First-principles data

PBEsol+SOC gives tetragonal Hf5Cd4Al (P4/mmm, tetragonal) a volume of the conventional unit cell of 197.0 Å³, a number of formula units Z of 1 and a volume per atom of 19.70 Å³.
r2SCAN+rVV10 gives monoclinic BiSnCl5 (P21/c, monoclinic) a volume of the conventional unit cell of 801.1 Å³ and a number of formula units Z of 4.
DFT-r2SCAN gives Mg7CuO8 (R-3m) a volume of the conventional unit cell (hexagonal axes, Z = 3) of 444.2 Å³.
SevenNet-0 (machine-learned potential) predicts that SrYSn4 (I-4m2) (remark: doubtful: it relaxed to a cell whose proportions differ from the given one's by over 8%) has a volume of the conventional unit cell (12 atoms) of 374.1 Å³ and a volume per atom of 31.18 Å³.
DFT-PBEsol gives tetragonal HfSnO4 (P-4m2, tetragonal) a volume of the conventional unit cell (Z = 1) of 67.09 Å³.
DFT-r2SCAN gives orthorhombic CsAuZnTe2 (Cmme, orthorhombic) a volume of the conventional unit cell (20 atoms) of 702.7 Å³.
PET-OMat-S (machine-learned potential) predicts that tetragonal Ti4CoZn3 (P4/mmm, tetragonal) has a volume of the conventional unit cell of 119.7 Å³ and a number of atoms in the cell of 8.
DFT-PBE predicts that rhombohedral ordered CuTa0.5Nb0.5O3 (R3, rhombohedral) has a volume of the conventional unit cell (hexagonal axes) of 339.6 Å³, a number of atoms in the cell of 30 and a volume per atom of 11.32 Å³.